First-principles data

Ca<sub>3</sub>Ga<sub>2</sub>P<sub>4</sub> (C2/c), Cr<sub>Ga</sub> by r²SCAN with HSE06 band edges -> E<sub>ZPL</sub> (electron capture, initial charge 0) 1.03 eV, relaxation energy for electron capture in charge state 0 0.27 eV, average phonon energy for electron capture in charge state 0 32 meV, lower limit of the Huang-Rhys parameter for electron capture at q = 0 8.6, classical nonradiative multiphonon (NMP) barrier for electron capture in charge state 0 0.53 eV, vertical emission energy for radiative electron capture by the 0 state 0.76 eV